Calculated properties

CdTaNi2 (P4/mmm) | r²SCAN | cell volume 59.48 Å³ | number of atoms in the cell 4 | volume per atom 14.87 Å³
monoclinic Pb3SnS4 (#12) | HSE06 | unit cell volume 417.4 Å³ | number of atoms in the cell 16